- YHf3N3 (No. 160): r2SCAN meta-GGA net magnetic moment 0.00 μB per formula unit
- V2PtS2Se4 (No. 156): rVV10 (remark: another spin order may be lower) net magnetic moment 2.14 μB per formula unit
- RaCoO3 (No. 194): r2SCAN+U (remark: the magnetic order is undecided) net magnetic moment 0.00 μB per formula unit
- TiRhCu2 (No. 99): r2SCAN+rVV10 net magnetic moment 0.00 μB per formula unit
- Mg3NiO4 (No. 221): DFT-LDA (remark: not the ground state) net magnetic moment 0.00 μB per formula unit
- MnFe2Pt8 (No. 12): r2SCAN+rVV10 (remark: another spin order may be lower) net magnetic moment 13.37 μB per formula unit
- ZrCl2 (No. 194): r2SCAN+rVV10 net magnetic moment 0.00 μB per formula unit
- Ba3Co(CN)3 (R-3c): r2SCAN meta-GGA net magnetic moment 0.00 μB per formula unit
- TbY2Si6 (R-3m): HSE06 hybrid DFT (remark: not the ground state) net magnetic moment 6.02 μB per formula unit
- AcCuTeO6 (P312): PBEsol+SOC (remark: other calculations of this phase find no net moment) net magnetic moment 1.99 μB per formula unit
- CaCdZn (No. 187): r2SCAN meta-GGA net magnetic moment 0.00 μB per formula unit
- AgV4Se8 (No. 12): r2SCAN meta-GGA net magnetic moment 0.00 μB per formula unit
- MgRhIr2 (No. 44): r2SCAN meta-GGA net magnetic moment 0.00 μB per formula unit
- ThRhH6 (F-43m): r2SCAN meta-GGA net magnetic moment 0.00 μB per formula unit
- Ba2HgSbO6 (No. 225): r2SCAN+rVV10 net magnetic moment 0.00 μB per formula unit
- MgCu2ZnGe2 (P4/nmm): r2SCAN meta-GGA net magnetic moment 0.00 μB per formula unit